VASP (PBEsol with hybrid band edges) gives CdTe containing 10^18.5 Cu atoms/cm³, grown at 700 °C and anion richness 0.9 (0 = anion-poor, 1 = anion-rich) a log₁₀ of the hole density in cm⁻³ of 17.21, an acceptor level measured from the valence-band edge of 0.143 eV, a log₁₀ of the charge carried by compensating defects in e per cm³ of 17.72 and a solute supersaturation Δμ of -0.111 eV.
PBEsol gives MgGeN₂ (#166) (biaxially strained by +1.5% in the (0001) plane) (remark: doubtful) a harmonic mean of the directional hole effective masses of 0.579 mₑ.
r2SCAN+D3(BJ) gives a nanosheet of HfWSe₄ (#8) (1 layer thick) an energy of cleavage of 0.42 J/m2.
PBEsol, Reuss's bound at 300 K predicts that Tl₁₂PdLa₄ (#229) has a PBEsol Reuss bulk modulus K_R at 300 K of 53.7 GPa.
strained cells' levels (r2SCAN, without spin-orbit coupling) predicts that β-BeO (temperature: 300, bands: hse06, carriers: holes, doping: 19) has a hole deformation potential of 1.4 eV.
r2SCAN gives In₂PdRh (#225) a net spin moment of 0.00 μB per atom.
PBE gives ZnLa (#221) (at 4 gigapascals) a density of states within about 0.2 eV of the Fermi energy of 0.973 states/eV per atom and a mean carrier speed at the Fermi energy of 4.432 10⁵ m/s.
PBE+D3(BJ) gives a nanosheet of Pt₂STe (bilayer, one layer rotated by 180°, S directly above Te) a density of states within about 0.2 eV of the Fermi energy of 0.468 states/eV per atom and an interlayer binding energy of the bilayer of 0.633 J/m2.